## Sr3Cu3(PO4)4 (space group C2/c), (100) surface, ending in O over Sr, from the bulk band edges
r²SCAN results
surface electron affinity: 3.95 eV

## MoTi (010) surface (space group Pmmn), 7.9-Å-thick slab
HSE results
work function: 3.35 eV

## Rb2Cd3(SO4)3(OH)2·2H2O (space group Cmc21)
HSE results
theoretical bandgap: 5.22 eV

## Zn2TaSi (space group P4/mmm)
GGA-PBEsol results
bulk modulus: 149 GPa

## HoH3 (space group P-3c1)
r²SCAN results
remark: has imaginary modes; may be too low, without LO-TO splitting
highest phonon frequency ω_max: 1449 cm-1

## MgGaAlTe3Se (space group P1)
r2SCAN+SOC results
ni(900 K): 1.4e+15 cm⁻³

## InAg5F8 (space group C2/m)
r2SCAN+SOC results
remark: The undoped crystal's own electrons and holes change the coefficient by 10 μV/K or more up to 10¹⁸ per cm³ at 600 K and up to 10²⁰ at 900 K, and the second set's often at heavier doping and lower temperature too. Those values, of which some even have their sign reversed, hang on the gap, and on giving electrons and holes the same relaxation time. r2SCAN usually makes a gap too narrow. HSE06 gives these bands a gap of 2.23 eV; The holes are so heavy that they may hop rather than move in bands, which the calculation assumes
intrinsic conductivity per unit relaxation time (σ/τ) along the best-conducting principal axis at T = 600 K: 0.0063 ×10¹⁸ per Ω m s
intrinsic conductivity per unit relaxation time (σ/τ) along the best-conducting principal axis at T = 900 K: 0.15 ×10¹⁸ per Ω m s
undoped electrical conductivity normalised by relaxation time τ (second principal axis, 600 K): 0.0056 ×10¹⁸ per Ω m s
undoped electrical conductivity normalised by relaxation time τ (second principal axis, 900 K): 0.14 ×10¹⁸ per Ω m s
undoped electrical conductivity over relaxation time along the third principal axis at 600 K: 0.0048 ×10¹⁸ per Ω m s
undoped electrical conductivity over relaxation time along the third principal axis at 900 K: 0.12 ×10¹⁸ per Ω m s

## Al2MgO4 glass, lithium interstitial defect (Li_i)
HSE results
remark: this method missed its lab check; a learned potential made the glass; only 2 of 6 sites gave a value
SD of vertical charge transition level from E_VBM across defect sites (q: 0 → +1): 0.57 eV

## IrTbSi3 (space group I4mm)
r2SCAN+SOC results
remark: The undoped crystal's own electrons and holes change the coefficient by 10 μV/K or more up to 10²¹ per cm³ at 300 K, up to 10²¹ at 600 K and up to 10²¹ at 900 K, and the second set's often at heavier doping and lower temperature too. Those values hang on the overlap, and on giving electrons and holes the same relaxation time. In the DFT code and without spin-orbit coupling, HSE06 gives these bands no gap
undoped electrical conductivity over relaxation time at room temperature: 340 ×10¹⁸ per Ω m s
undoped electrical conductivity over relaxation time at 600 K: 340 ×10¹⁸ per Ω m s
undoped electrical conductivity over relaxation time at 900 K: 340 ×10¹⁸ per Ω m s

## InYBa2S5 (space group Cmc21), valence-band holes
r2SCAN+SOC results
Seebeck coefficient at 900 K and a carrier concentration of 1e+18 cm⁻³: 741 μV K⁻¹
Seebeck coefficient at 900 K and a carrier concentration of 1e+19 cm⁻³: 543 μV K⁻¹
Seebeck coefficient at 900 K and a carrier concentration of 1e+20 cm⁻³: 348 μV K⁻¹
Seebeck coefficient at 900 K and a carrier concentration of 1e+21 cm⁻³: 171 μV K⁻¹

## ordered Sn0.5Si0.5HfO4 (space group Cmmm)
GGA-PBEsol results
shear sound speed (polycrystalline): 3.810 km s⁻¹
elastic Debye temperature θD: 565.5 K

## Ir5La2Si4 (space group Fmmm)
r²SCAN results
DOS(EF): 0.44 per eV per atom